DFT results

[r2SCAN] Li8As2Te (Immm): total spin moment = 0.00 μB/formula unit